Simulation summary

[DFT-r2SCAN] YZn4Si2 (Cmmm) (remark: elastically unstable): single-crystal elastic constant C11 = 187 GPa, single-crystal elastic constant C12 = 54.8 GPa, single-crystal elastic constant C13 = 42.8 GPa, single-crystal elastic constant C22 = 177 GPa, single-crystal elastic constant C23 = 53.1 GPa, single-crystal elastic constant C33 = 181 GPa